Simulation summary

RbSr2BiO5 (Immm), (101) surface
functional: r²SCAN+rVV10
E_surf: 0.89 J/m²